First-principles data

Ag2Cu4AsPS8 in Pm was studied in DFT-LDA (remark: doubtful: it includes the strain energy of another functional's geometry), where its enthalpy of formation equals -0.3 eV per atom.